orthorhombic Al4 As4 In1 Sb1 (space group #44) | DFT-r2SCAN | cell volume V (20 atoms): 503.4 Å³ | volume per atom: 25.17 Å³
triclinic Ga2 Mg1 S1 Se2 Te1 (space group #1) | DFT-r2SCAN | conventional cell volume (Z = 1): 185.8 Å³
VCo (space group P4/nmm) | DFT-r2SCAN | conventional cell volume (Z = 2): 48.04 Å³
BaSrHg10 (space group P6/mmm) | DFT-PBEsol | unit cell volume: 318.1 Å³ | number of formula units Z: 1
orthorhombic O3 Rb2 Ti1 (space group #64) | r²SCAN+U | unit cell volume (Z = 8): 958.6 Å³ | volume per atom: 19.97 Å³
monoclinic C6H8Cl3NO (space group #14) | r²SCAN+rVV10 | unit cell volume: 904.4 Å³ | number of formula units Z: 4
orthorhombic In1 Se1 (space group #58) | r²SCAN+rVV10 | unit cell volume (Z = 4): 211.9 Å³ | volume per atom: 26.49 Å³
tetragonal Cd1 Cu6 Li1 (space group #123) | PET-OMat-S (machine-learned potential) | unit cell volume (8 atoms): 103.7 Å³
Ni3Ti-type ZrPd3 | r²SCAN+SOC | volume of the conventional unit cell (16 atoms): 255.9 Å³
LuTaO4 (space group P-4m2) | DFT (LDA) | cell volume V: 63.39 Å³ | number of formula units Z: 1
zinc-blende GaSb | MACE-MPA-0 (machine-learned potential) | unit cell volume: 238.7 Å³ | number of formula units Z: 4
wurtzite HgSe (space group #186) | DFT-PBE | unit-cell volume: 123.1 Å³ | number of formula units Z: 2